When ordered Hf0.5Zr0.5Mn2 [F-43m, no. 216] (-0.5% strain applied along the [110] axis) is calculated with PBEsol+DMFT, the electronic specific heat coefficient C_el/T is 26.676 mJ/(mol K²).
When melt-quenched amorphous Ni51Cu30P19 (at.%) is calculated with r2SCAN meta-GGA (remark: a learned potential made the glass), the lattice vibrational entropy at 300 K is 3.63 k_B per atom and the E_ZPE is 37.8 meV atom⁻¹.
We ran r2SCAN meta-GGA on Ca2B5 [C2/c, no. 15] and found that its distance to the convex hull is 13 meV atom⁻¹, its cohesive energy per atom is 5.42 eV/atom, its electronic density of states at the Fermi level N(E_F) is 0.29 per eV per atom, its γ_bare is 4.69 mJ/(mol K²) and its ρ is 2.42 g cm⁻³.
We ran PET-MAD, harmonic, at constant volume, on a structure that the potential relaxed and DFT didn't on YAuF6 [P4/mnc, no. 128] and found that its constant-volume heat capacity C_V at 298 K (MLIP, harmonic approximation) is 169.6 J/(mol K).
We ran r2SCAN meta-GGA on MgNb2B6 [P6/mmm] and found that its distance to the convex hull is 0.0 meV atom⁻¹, its cohesive energy per atom is 6.38 eV/atom, its electronic density of states at the Fermi level N(E_F) is 0.16 per eV per atom, its γ_bare is 3.51 mJ/(mol K²) and its ρ is 5.53 g cm⁻³.
We ran harmonic phonons (r²SCAN, with PBEsol+U's Born charges) on NiTaO4 [I41md, no. 109] and found that its edge wavenumber ratio ν_high/ν_low for the first gap in the r2SCAN lattice vibration spectrum (1 in the absence of a gap) is 1.02, its zero-point energy (r2SCAN) is 69.5 meV atom⁻¹, its r2SCAN vibrational entropy at 298 K is 108.6 J/(mol K) and its molar heat capacity at constant volume at 298 K (harmonic, r²SCAN) is 112.2 J/(mol K).
We ran r2SCAN meta-GGA on AuAl2 with 1 of 7 Au atoms replaced by Pt and 3 of 14 Al atoms by Pb (remark: it fails the test of stability) and found that its volume change relative to the constituent elements is 7.89 %, its formation enthalpy ΔH_f is -0.353 eV/atom and its energy relative to the lowest-energy decomposition products is 0.11 eV/atom.
When LaRhTe [P3m1, no. 156] is calculated with r2SCAN meta-GGA, the distance to the convex hull is 18 meV atom⁻¹, the cohesive energy per atom is 5.16 eV/atom, the electronic density of states at the Fermi level N(E_F) is 0.26 per eV per atom, the γ_bare is 1.83 mJ/(mol K²), the ρ is 8.31 g cm⁻³ and the formation energy E_f calculated with spin–orbit coupling (SOC) is -1.270 eV/atom.
When Sc4Ir2Pd [R-3m, no. 166] is calculated with r2SCAN meta-GGA, the distance to the convex hull is 0.0 meV atom⁻¹, the cohesive energy per atom is 5.90 eV/atom, the electronic density of states at the Fermi level N(E_F) is 0.51 per eV per atom, the γ_bare is 8.40 mJ/(mol K²), the ρ is 8.44 g cm⁻³ and the formation energy E_f calculated with spin–orbit coupling (SOC) is -0.964 eV/atom.
When Y4Co2Cu [Cm, no. 8] is calculated with r2SCAN meta-GGA, the distance to the convex hull is 101 meV atom⁻¹, the cohesive energy per atom is 4.30 eV/atom, the electronic density of states at the Fermi level N(E_F) is 0.61 per eV per atom, the γ_bare is 10.01 mJ/(mol K²) and the ρ is 5.43 g cm⁻³.
We ran r²SCAN+rVV10 on LiSrBi [Pnma] and found that its C_V at 50 K is 32.7 J/(mol K), its C_V at 100 K is 51.6 J/(mol K), its C_V at 200 K is 66.0 J/(mol K), its C_V at 298 K is 70.5 J/(mol K), its C_V at 600 K is 73.8 J/(mol K) and its C_V at 1000 K is 74.4 J/(mol K).
We ran PBEsol+DMFT at 600 K with a fixed double counting on Ti2Co3CuGa2 [P42/mcm, no. 132] (double counting: fixed, bands: pbesol, kelvin: 600) and found that its percentage of magnetic-ion-derived states at the poorer edge of the DMFT gap E_g, reported as 0 if E_g is zero or set by a wide band is 0.00 % and its electronic heat capacity coefficient by DMFT is 40.8 mJ/(mol K²).
We ran PBEsol+DMFT on TiZn2Al5 [C2/m, no. 12] (under biaxial strain of -2% in the (010) plane) and found that its electronic specific heat coefficient C_el/T is 6.608 mJ/(mol K²).
When BaFeN3 [Pmc21, no. 26] is calculated with PBEsol+DMFT, the electronic specific heat coefficient C_el/T is 8.180 mJ/(mol K²).
We ran r2SCAN meta-GGA on Hf4N3S [P63/mmc, no. 194] and found that its distance to the convex hull is 104 meV atom⁻¹, its cohesive energy per atom is 7.10 eV/atom, its electronic density of states at the Fermi level N(E_F) is 0.35 per eV per atom, its γ_bare is 6.64 mJ/(mol K²), its ρ is 12.69 g cm⁻³ and its formation energy E_f calculated with spin–orbit coupling (SOC) is -1.751 eV/atom.
We ran GGA-PBEsol on antiperovskite La3AlN [Pm-3m, no. 221] and found that its mean linear expansion coefficient α at 300 K is 7.319 ×10⁻⁶ K⁻¹, its mean Gruneisen parameter ⟨γ⟩ (300 K) is 1.014, its C_p(300 K) is 120.30 J/(mol K) and its entropy (298.15 K) is 192.95 J/(mol K).